{"formula": "tetragonal Nd₂GeS", "sg": "I4₁/amd", "xc": "r2SCAN+rVV10", "remark": "4f moments left out", "total magnetic moment [μB per formula unit]": 0.00}
{"formula": "rosiaite-type NiSb₂O₆", "xc": "r2SCAN+U", "total magnetic moment [μB per formula unit]": 0.00}
{"formula": "Co2Al3Ni3", "sg": "Pm", "xc": "r2SCAN+rVV10", "remark": "another spin order may be lower", "total magnetic moment [μB per formula unit]": 2.94}
{"formula": "W31N48", "sg": "P-31m", "xc": "r²SCAN", "remark": "the magnetic order is undecided", "total magnetic moment [μB per formula unit]": 0.86}
{"formula": "tetragonal Pd₂Cu₅Be₅", "sg": "P4/mmm", "xc": "r²SCAN", "total magnetic moment [μB per formula unit]": 0.00}
{"formula": "trigonal Co₂ScO₆", "sg": "P3̄1m", "xc": "r²SCAN", "remark": "another spin order may be lower", "total magnetic moment [μB per formula unit]": 3.00}
{"formula": "Sb2SeS2", "sg": "Pnma", "xc": "r2SCAN+rVV10", "total magnetic moment [μB per formula unit]": 0.00}
{"formula": "monoclinic CaMn₃P₂", "sg": "C2/m", "xc": "r²SCAN", "total magnetic moment [μB per formula unit]": 0.00}
{"formula": "tetragonal GdPtSn₂", "sg": "P4/mmm", "xc": "WC", "remark": "another spin order may be lower", "total magnetic moment [μB per formula unit]": 6.98}
{"formula": "monoclinic KNi₃As₂", "sg": "C2/m", "xc": "r²SCAN", "total magnetic moment [μB per formula unit]": 0.00}
{"formula": "MnAl2Pb", "sg": "P63/mmc", "xc": "PBEsol", "remark": "doubtful", "total magnetic moment [μB per formula unit]": 0.19}
{"formula": "orthorhombic Tb₃ZrP₄", "sg": "Cmmm", "xc": "HSE06", "remark": "another spin order may be lower", "total magnetic moment [μB per formula unit]": 18.02}
{"formula": "rhombohedral Gd₂B", "sg": "R3̄m", "xc": "r²SCAN", "remark": "another spin order may be lower", "total magnetic moment [μB per formula unit]": 16.09}
{"formula": "rhombohedral Nb₆Fe₇", "sg": "R3̄m", "xc": "HISS", "remark": "other calculations of this phase find no net moment", "total magnetic moment [μB per formula unit]": 16.35}
{"formula": "tetragonal K₂Nd₂Sb₂O", "sg": "I4/mmm", "xc": "r²SCAN", "remark": "4f moments left out", "total magnetic moment [μB per formula unit]": 0.00}
{"formula": "cubic Mn₂CoGa", "sg": "F4̄3m", "xc": "rSCAN", "total magnetic moment [μB per formula unit]": 7.98}